Cs3Na3H4F2 [Amm2] / DFT-LDA / unit-cell volume 501.9 Å³ / number of atoms in the cell 24